DFT results

chromium tantalum oxide (Cr$_2$TaO$_6$) (P2$_1$, No. 4) by r2SCAN+U -> total magnetic moment 5.00 μB/formula unit
potassium hexafluorocuprate(III) (K$_3$CuF$_6$) (P$\bar{1}$, No. 2) by r2SCAN -> total magnetic moment 0.00 μB per formula unit